LiAg2AsSe4 [I-4] was studied in DFT-r2SCAN, where its r²SCAN bandgap excluding SOC equals 0.73 eV.
Within perturbation theory (r2SCAN), Mg3ZnSb4 [P21] (temperature: 300, bands: hse06, carriers: electrons, doping: 19) is found to have an ε_inf specified in the AMSET settings of 14.3.
a P4₂/nmc HfO₂(001)/Fm3̄m BaO(100) junction was studied in r2SCAN+rVV10 with HSE06 band edges, where its valence band offset E_v(HfO₂) − E_v(BaO) equals -4.50 eV and its conduction band offset E_c(HfO₂) − E_c(BaO) equals -1.42 eV.
Within r2SCAN+U shifted to the HSE06 gap, Cl₆InLiU [P3̄1c] is found to have a threshold energy for direct absorption of 1 per micrometer of 2.89 eV, a calculated excess of the optical onset over the energy gap of 0.18 eV, a threshold energy for direct absorption of 10 per micrometer of 5.28 eV, a direct-transition absorption coefficient α(589 nm) of 0.00 per μm and a photovoltaic efficiency limit of a 0.5 μm film from direct optical transitions of 5.0 %.
AsCaLi [P4/nmm] was studied in DFT-PBEsol, where its formation energy equals -0.70 eV atom⁻¹.
C₃Cr₂Ta₂ [C2/m] was studied in DFT-PBEsol, where its shear modulus of elasticity equals 172 GPa and its Young's modulus equals 426 GPa.
Within DFT-r2SCAN, Li₃NbO₄ [P2/c] is found to have a mean Li on-site force constant of 54 N/m, a mean Nb on-site force constant of 558 N/m and a mean O on-site force constant of 209 N/m.
Within r2SCAN+rVV10 with HSE06 band edges, a Fm3̄m Ir(111) contact to P3̄m1 CaMg₂N₂(0001) (remark: this method failed a lab check: a barrier's change between two metals on one substrate) is found to have an electron injection barrier of 2.54 eV and a hole injection barrier of 0.767 eV.
Ce2Pd3Ge5 [Ibam] was studied in DFT-r2SCAN, where its avg. Bader charge (Ce) equals 1.54 e, its avg. Bader charge (Pd) equals -0.72 e and its avg. Bader charge (Ge) equals -0.18 e.
ITO glass (Sn:In = 59:41) was studied in DFT-r2SCAN (remark: a learned potential made the glass), where its static k value equals 14.708.
Within DFT-r2SCAN, Ge₅Ni₃Sc₂ [Cmc2₁] is found to have a Ge 4p electron count per atom (filled states) of 2.9 and a normalized first moment of the occupied Ge 4p projected density of states about E_F of -4.24 eV.
Within DFT-r2SCAN, GaIn₈Pd₃ [Pm3̄m] is found to have a formation energy of -0.38 eV atom⁻¹.
beta′-LiNiO₄P (T/K = 600) was studied in r2SCAN+U, where its κ_L,a equals 4.6 W/mK, its lattice thermal conductivity along the b axis equals 4.5 W/mK and its lattice thermal conductivity κ_l in the c direction equals 4.9 W/mK.
Within r2SCAN with HSE06 band edges, Ce(Mg) in high-pressure clinoenstatite (MgO₃Si) (Wyckoff position 4e at (0, 0.73, 0.25)) is found to have a ZPL energy for electron capture by the +2 charge state of 4.56 eV, a structural relaxation energy after a defect of charge +2 captures an electron of 0.98 eV, a mean phonon energy ħω for electron capture at q = +2 of 92 meV, a lower bound on the electron–phonon coupling strength (Huang–Rhys S) for electron capture at defect charge +2 of 10.7, a classical barrier for electron capture by multiphonon emission at a center of charge +2 of 3.27 eV and an emission peak energy for radiative electron capture in charge state +2 of 3.58 eV.
Within r2SCAN shifted to the HSE06 gap, Bi₅La₃O₁₂ [I4̄3m] is found to have a threshold energy for direct absorption of 10 per micrometer of 4.12 eV, a direct-transition absorption coefficient α(589 nm) of 0.00 per μm and a photovoltaic efficiency limit of a 0.5 μm film from direct optical transitions of 0.1 %.
Within DFT-HSE06, the Hᵢ–Sn(Zn) pair in wurtzite OZn [P6₃mc] is found to have a pair binding energy for Fermi energy at the conduction band edge (isolated defects minus complex) of 0.91 eV and a pair binding energy for neutral pair from neutral constituents (isolated defects minus complex) of 0.91 eV.
The (100) facet of Ir₂Se₃Te₃ [Fdd2] was studied in r2SCAN+rVV10, where its E_surf equals 0.82 J/m2.
Within derived from HSE06, and from the study of self-trapping (r2SCAN, with the carrier's self-interaction removed), with any spin-orbit correction, Sr3TeO6 [R-3] is found to have a calculated electron polaron level relative to the valence band maximum, with any spin-orbit correction to E_g of 2.57 eV.
C₂HfV₂ [R3̄m] was studied in DFT-PBEsol, where its lowest zone-centre optic mode frequency (negative when imaginary) equals 149.8 cm^-1, its ρ_ph(300 K) in the ab plane equals 27.62 μΩ·cm, its c-axis electron-phonon resistivity at 300 K equals 36.17 μΩ·cm, its dimensionless electron–phonon coupling λ_el-ph equals 0.271 and its electron mean free path λ (300 K) equals 7.699 nm.
Au₃K₃Sb₂ [R3̄m] was studied in r2SCAN+rVV10, where its formation energy equals -0.51 eV atom⁻¹.
Within DFT-PBEsol, BIn₃N₃P [P3m1] (biaxially strained by +1% in the (112̄0) plane) (remark: doubtful: the smearing may have much effect on the result; without LO-TO splitting) is found to have a top zone-centre optical mode of 879 cm^-1.
N₅ThY₄ [C2/m] was studied in DFT-r2SCAN, where its V/N equals 15.2 Å³/atom.
O₃PbRb₂ [Cmc2₁] was studied in DFT-r2SCAN, where its mean Rb on-site force constant equals 40 N/m, its mean Pb on-site force constant equals 341 N/m and its mean O on-site force constant equals 126 N/m.
Within DFT-HSE06, the Oᵢ–Hᵢ pair in sapphire (Al₂O₃) is found to have a defect magnetic moment μ in the q = +2 state of 1 μ_B, a defect magnetic moment μ in the q = +1 state of 0 μ_B and a defect magnetic moment μ in the q = -1 state of 0 μ_B.
Within r2SCAN+rVV10, at 0 K, by one route, Mn₉O₁₆Zn₃ [P4̄m2] is found to have a spontaneous polarisation of 0 μC/cm2.
Ga(IO3)3 [P63] was studied in DFT-r2SCAN, where its optical permittivity ε_opt equals 3.84, its lattice contribution to the static dielectric constant equals 4.25, its refr. index equals 1.96, its optical birefringence equals 0.103, its normal-incidence reflectance below the band gap equals 0.105 and its α_el equals 22.2 Å³ per formula unit.
Within DFT-r2SCAN, the W 4f core level of AlWO4 [C2/m] (reference: tungsten, in space group 229) is found to have a core-level binding energy referenced to the VBM of 33.37 eV, a core-level ΔE_b of 1.97 eV, a core-level shift in the initial-state approximation of 0.89 eV and a final-state part of the XPS binding energy shift of 1.08 eV.
Within DFT-r2SCAN, EuLiO₁₂P₄ [C2/c] is found to have a magnetization of 0.31 T.
Within DFT-r2SCAN, Ag2S [Cmcm] is found to have an E above hull of 0.0 meV/atom, an E_coh of 3.02 eV atom⁻¹ and a density of 6.73 g/cc. In the lab, Ag2S (P21/c) shows a cohesive energy of 3.03 eV per atom (heats of formation). In the lab, Ag2S (acanthite, P21/c) shows a density of 7.24 g/cm³ (calculated from X-ray cell).
Within DFT-r2SCAN, Ag₂F₇K₃ [Ccce] is found to have an absorptive part of the interband relative permittivity at 0.5 eV of 9.7, an absorptive part of the interband relative permittivity at 0.75 eV of 12, an absorptive part of the interband relative permittivity at 1 eV of 9.6, an absorptive part of the interband relative permittivity at 1.25 eV of 2.8, an absorptive part of the interband relative permittivity at 1.5 eV of 0.91 and an absorptive part of the interband relative permittivity at 2 eV of 0.37.
Within DFT-r2SCAN, P₃RbZn₄ [P4/mmm] is found to have a shortest Zn–P bond length of 2.39 Å and a shortest Rb–P bond length of 3.61 Å.
Cs3La3PuTe8 [R-3m] was studied in r2SCAN+rVV10, where its V/N equals 44.8 Å³/atom.